Simulation summary

With r2SCAN, we obtain for Sr$_3$Pt$_4$As$_4$ (strontium platinum arsenide) [Immm] a unit cell volume (22 atoms) of 491.9 Å³. Calculations on KTe$_2$ (potassium telluride) [Immm] with r²SCAN+rVV10 yield a unit cell volume (6 atoms) of 223.6 Å³ and a volume per atom of 37.26 Å³.